{"formula": "RbMg2BO3Br2", "sg": "R32", "xc": "SevenNet-l3i5 (machine-learned potential)", "lowest zone-center optical phonon frequency (negative if imaginary) [1/cm]": 33.83}
{"formula": "L12 Mn3Ge", "case": "+2.4% [001] uniaxial strain", "xc": "hybrid DFT (HSE06)", "remark": "doubtful", "lowest zone-center optical phonon frequency (negative if imaginary) [1/cm]": 143.4}